Computed values

crystal; symmetry; system; functional; calculated bandgap [eV]
HfSnTe3; Pnma; -; HSE06; 0.74
CaCrOsP2; I-4m2; -; HSE06; 0.00
BaCu2O3; Cmmm; +1% biaxial strain in the (001) plane; HSE06; 0.00
YPd7; Fm-3m; -; SG4; 0.00